orthorhombic TlF(100) with an orthorhombic Nb5B6(010) overlayer; r²SCAN+rVV10 (remark: this method failed a lab check: work of separation); interfacial work of separation: 1.37 J m-2
tetragonal HfO2(001) with a β-Ta2N(10-10) overlayer; r²SCAN+rVV10 (remark: this method failed a lab check: work of separation); interfacial work of separation: 3.26 J m-2
Pmmn Cu3Sn(001) on C2/m Al2O3(100); r²SCAN+rVV10 (remark: this method failed a lab check: work of separation); interfacial work of separation: 0.39 J m-2
L12 Ni3Si(111) with a cubic LaS(100) overlayer; r²SCAN+rVV10; interfacial work of separation: 2.27 J m-2; smallest cross-interface atomic separation: 2.61 angstrom; ΔΦ (LaS relative to Ni3Si): -3.14 eV